First-principles data

| compound | symmetry | system | method | remark | result |
|---|---|---|---|---|---|
| ZrInBi | P4/nmm | - | r2SCAN+rVV10 | - | mean Bader basin volume (Zr) 18.2 Å³; mean Bader basin volume (In) 26.3 Å³; mean Bader basin volume (Bi) 32.3 Å³ |
| BaCdPt₂Al | I-4m2, #119 | at the lattice parameters of BaCdPt₂In | r2SCAN+D3(BJ)-ATM | - | density of states within about 0.2 eV of the Fermi level 0.454 states/eV per atom |
| neodymium oxyselenide | P-3m1, #164 | electron carriers | r2SCAN with spin–orbit coupling | - | Seebeck coefficient at 900 K (doping 1e+18 per cm³) -638 μV/K; Seebeck coefficient at 900 K (doping 1e+19 per cm³) -441 μV/K; Seebeck coefficient at 900 K (doping 1e+20 per cm³) -248 μV/K; Seebeck coefficient at 900 K (doping 1e+21 per cm³) -93 μV/K |
| BaYCuS₃ | Cmcm, #63 | at a temperature of 600 K | r2SCAN meta-GGA | - | lattice thermal conductivity within one 100 nm grain (a) 1.4 W/(m K); lattice thermal conductivity within one 100 nm grain (b) 0.66 W/(m K); lattice thermal conductivity within one 100 nm grain (c) 1.0 W/(m K) |
| Na₂TiSe₃ | P2₁/m, #11 | - | r2SCAN meta-GGA | - | formation energy -1.34 eV per atom |
| Be2TeS | I-42d | - | r2SCAN meta-GGA | - | mean on site force constant (Be) 119 N/m; mean on site force constant (Te) 166 N/m; mean on site force constant (S) 166 N/m |
| TaMoS₃Se | P3m1, #156 | neutral S vacancy defect (VS) (site 6 of 6), supercell of 36 atoms | rVV10 | - | density of states within about 0.4 eV of the Fermi level 0.325 states/eV per atom |
| Ca6N2Se3 | R-3c | - | r2SCAN meta-GGA | - | vibrational free energy (50 K) 39 meV/atom; vibrational free energy (100 K) 36 meV/atom; vibrational free energy (200 K) 19 meV/atom; vibrational free energy (298 K) -7 meV/atom; vibrational free energy (600 K) -128 meV/atom; vibrational free energy (1000 K) -348 meV/atom |
| AlVTa₂O₈ | I-4, #82 | - | PBEsol+DMFT | - | largest lasting moment of a d shell in the paramagnet 1.929 μB; largest instantaneous moment of a d shell 2.134 μB |
| NiMo₆Te₈ | P1, #1 | - | r2SCAN meta-GGA | - | field gradient Vzz (Ni) -4.80 ×10²¹ V/m²; field gradient's asymmetry (Ni) 0.68; quadrupole coupling size (Ni) 18.8 MHz; highest NQR line (Ni) 10.1 MHz |
| TaMo₆ | I4/mmm, #139 | - | r2SCAN meta-GGA | - | absorption of a small sphere in water (400 to 700 nm) 9.6 μm²/μm³; absorption of a small sphere in water (700 to 1350 nm) 3.8 μm²/μm³ |
| MgHgSi₂P₄ | I-4, #82 | Tb replacing Hg (TbHg) | HSE06 hybrid DFT | 4f levels left out | transition level above valence band (+1/0) 1.99 eV; transition level below conduction band (+1/0) 0.21 eV |
| Ca3MgS2O2 | Cmmm | - | MACE-MPA-0 (machine-learned potential) | doubtful: the cell and its end members may not have kept one structure | energy of mixing from Ca3MgO4 and Ca3MgS4 in the Cmmm structure 263.2 meV/atom |
| LaNiBi | F-43m, #216 | neutral Bi vacancy defect (VBi), 24-atom cell, μ_i = μ_i(pure element) | HSE06 hybrid DFT | doubtful: it includes the strain energy of another functional's geometry | formation energy 3.85 eV |
| Li4Zn3S5 | P-4m2 | - | r2SCAN meta-GGA | - | shear modulus 36 GPa; Young's modulus 90 GPa |
| SrIn₂P₂ | R-3m, #166 | electron carriers | HSE06 with spin–orbit coupling | - | Seebeck coefficient at 900 K (doping 1e+18 per cm³) -502 μV/K; Seebeck coefficient at 900 K (doping 1e+19 per cm³) -334 μV/K; Seebeck coefficient at 900 K (doping 1e+20 per cm³) -243 μV/K; Seebeck coefficient at 900 K (doping 1e+21 per cm³) -131 μV/K |